Simulation summary

Formula, Space group, Method, Incompressibility [GPa]
Ca2LaAu3, Cmmm, r²SCAN, 61